| formula | space group | system | experimental value | functional | remark | result |
|---|---|---|---|---|---|---|
| MgZn5Se2Te4 | P3m1, No. 156 | - | - | GW (G₀W₀@r2SCAN) | - | calculated smallest direct gap 2.000 eV |
| TiIr2 | Cmmm, No. 65 | - | - | PET-OMat-S (machine-learned potential) | - | volume 15 Å³ per atom |
| CaAsP | C2, No. 5 | - | - | r²SCAN | without LO-TO splitting | top optical phonon 417 cm⁻¹ |
| CsNa6Au2 | P4/mmm, No. 123 | - | - | r2SCAN+rVV10 | - | energy of formation -0.1 eV per atom |
| Pd3Ag4Au4 | Amm2, No. 38 | - | - | r²SCAN | - | mean interband ε2 from 800 to 2500 nm 34 |
| CdGe2O5 | P-1, No. 2 | - | - | HSE | - | calculated band gap 3.6 eV |
| monoclinic MoO2(010)/trigonal BaMg2Bi2(0001) | - | - | - | r2SCAN+rVV10 | - | shortest distance across 1.96 Å |
| Li2EuSiSe4 | I-42m | - | - | r²SCAN | - | electron density of states mass 0.40 m_e; effective density of conduction states at 300 K 6.4e+18 per cm³; distance to the next conduction band of its spin 1.02 eV; distance to the next valence band of its spin 0.00 eV |
| ScNbIr2Sb2 | Pmn21 | (100) surface, ending in ScNbIr2Sb2 over ScNbIr2Sb2, from the bulk band edges | - | HSE | - | surface ionization energy 4.3 eV |
| BaTi2Te4 | C2/m, No. 12 | - | - | r²SCAN | the magnetic order is undecided | largest atomic moment 0.93 μB; magnetisation 0.10 T; size of the spin polarisation at Fermi level 100 %; lead of parallel spins over the best other order 1 meV per magnetic atom |
| LiFe(SO4)F | P-1 | - | LiFe(SO4)F (triclinic, P-1): density = 3.23 g/cm³ | r2SCAN+U | - | density 3.29 g/cm³; energy above competing phases 21 meV/atom |
| monoclinic neodymium(III) phosphate | - | at 300 kelvin | - | r²SCAN | - | median free path (heat carriers) 24 nm; median speed (heat carriers) 2.8 km/s; median lifetime (heat carriers) 7.1 ps |
| Hf2TaNbC4 | I4/mmm | - | - | GGA-PBEsol | - | lowest optical phonon at the zone centre (negative if imaginary) 160.1 cm⁻¹; resistivity from phonons at 300 K (in the basal plane) 19.34 μΩ cm; resistivity from phonons at 300 K (along c) 15.00 μΩ cm; electron-phonon coupling constant λ 0.586; electrons' mean free path at 300 K 6.142 nm |
| (11-20) Ti2TaMo3 surface | P3m1, No. 156 | 6.8 Å slab | - | GGA-PBEsol | - | density of states within about 0.2 eV of the Fermi level 1.152 states/eV per atom |
| CsSmGeSe4 | P2_12_12_1, No. 19 | - | band gap = 2.2 eV (orthorhombic) | r2SCAN0 | 4f levels left out | calculated least direct gap 3.63 eV |
| Sr3Cr(BO3)3 | R-3, No. 148 | at 300 kelvin | - | r2SCAN+U | - | lattice thermal conductivity 3.2 W/(m K); isotopically pure lattice thermal conductivity 3.2 W/(m K); lattice thermal conductivity in 100 nm grains 2.4 W/(m K); lattice thermal diffusivity 1.3 mm²/s; isochoric heat capacity 2.38 MJ/(m³ K); heat capacity weighted anharmonic linewidth percent of frequency 1.8 |
| CaAgIn6 | Cmmm, No. 65 | - | - | r²SCAN | - | width of hyperbolic range 0.00 eV; mean interband ε2 from 800 to 2500 nm 73 |
| NiAs-type CoSe | P63/mmc | - | density = 7.7 g/cm³ (freboldite, calculated from X-ray cell) | r²SCAN | - | density 7.32 g/cm³ |
| TiGeF6 | P-1, No. 2 | - | - | r²SCAN | - | bulk modulus 11 GPa |
| ordered GeTe0.25Se0.75 | R3m, No. 160 | - | - | r2SCAN + spin-orbit coupling | The undoped crystal's own electrons and holes change the coefficient by 10 μV/K or more up to 10¹⁸ per cm³ at 300 K, up to 10¹⁹ at 600 K and up to 10²⁰ at 900 K, and the second set's often at heavier doping and lower temperature too. Those values hang on the gap, and on giving electrons and holes the same relaxation time. r2SCAN usually makes a gap too narrow. HSE06 gives these bands a gap of 0.21 eV | undoped conductivity over relaxation time (300 K) 0.14 ×10¹⁸ per Ω m s; undoped conductivity over relaxation time (600 K) 1.3 ×10¹⁸ per Ω m s; undoped conductivity over relaxation time (900 K) 3.7 ×10¹⁸ per Ω m s |
| Ti2Ir2Co2ZnGa | P-4m2, No. 115 | - | - | r²SCAN | - | volume 13 Å³ per atom |
| CuPF6 | R-3 | - | - | r2SCAN+rVV10 | - | energy above competing phases 78 meV/atom |
| (001) σ-Nb2Al surface | - | top layer Nb6Al5, then 4 Nb | - | r²SCAN | - | work function 4.2 eV |
| La4PTe2O | P2/m | - | - | GGA-PBEsol | - | density of states within about 0.2 eV of the Fermi level 0.444 states/eV per atom; shear modulus (Hill average) 39.97 GPa; Young's modulus (Hill average) 101.8 GPa; Poisson's ratio (Hill average) 0.274; longitudinal speed of sound in a polycrystal 4.386 km/s; transverse speed of sound in a polycrystal 2.446 km/s |